revTPSS run on pyrite-type OsS2 [Pa-3] finished: volume of the unit cell = 178.3 Å³, number of formula units Z = 4
r2SCAN meta-GGA run on VNbC₂ [R3̄m] finished: volume of the unit cell (hexagonal axes, 12 atoms) = 121.6 Å³